compound, space group, method, remark, result
GaAuHf, P-6m2, DFT-LDA, doubtful: the cell's symmetry or starting geometry may have kept it from a lower structure, unit-cell volume (6 atoms) 102.0 Å³; volume per atom 17.00 Å³
MgTa3H4, P2/m, DFT (r2SCAN), -, unit-cell volume 83.20 Å³; number of atoms in the cell 8
Si5C3Ge2, I-4m2, hybrid DFT (HSE06), -, unit-cell volume (20 atoms) 278.1 Å³
WTiBaO6, P321, DFT (r2SCAN), -, unit-cell volume (Z = 2) 267.5 Å³